Simulation summary

| compound | symmetry | functional | cell volume [Å³] | number of atoms in the cell |
|---|---|---|---|---|
| GeSiTa$_{2}$ | Pmmm | r2SCAN | 64.57 | 4 |